When VB2(10-11) (P6/mmm)/RuAl2(001) (Fddd) is calculated with r²SCAN+rVV10 (remark: this method failed a lab check: work of separation), the work of separation per unit area is 3.25 J/m^2.
When AgCuAl2Se2Te2 (space group C2, #5) is calculated with PET-OMat-S+D3(BJ) (machine-learned potential), the K_0 is 57 GPa.